Computed values

Crystal & Symmetry & Case & Theory & Remark & Result \\
\hline
HgW8 & I4/mmm, tetragonal & +3.6% strain along the [001] axis, no transverse cell relaxation & CHGNet 0.3.0 (machine-learned potential) & without LO-TO splitting & ω_max(Γ) 165 1/cm \\
Hf4TiRh3 & Pmmm & - & r2SCAN meta-GGA & - & product of resistivity and electron mean free path along the least favourable axis 19.5 ×10⁻¹⁶ Ω m² \\